First-principles data

Crystal, Space group, Case, Theory, Remark, Result
Sr6Ca6SnSi5, "P-6, No. 174", "under biaxial strain of +1.5% in the (0001) plane, other dimensions fixed", r2SCAN, -, strain-induced change in total energy 3.607 meV/atom; average in-plane stress (tensile positive) 1.285 GPa
CaFe2O2(PO4)2, "Fddd, No. 70", -, HSE06, -, calculated energy gap for one spin direction 3.15 eV
AgCd2InSe2S2, "Cm, No. 8", -, r2SCAN+rVV10, -, V/N 26 A^3/atom
Hf2CSb, "P6_3/mmc, No. 194", -, SevenNet-l3i5 (machine-learned potential), doubtful: it relaxed to a cell whose proportions differ from the given one's by over 8%; without LO-TO splitting, highest-frequency Γ mode without LO–TO splitting 487 cm⁻¹